Computed values

Q: What does PBEsol give for BaCuAg$_{2}$In in I4mm?
A: The formation enthalpy is -0.13 eV/atom.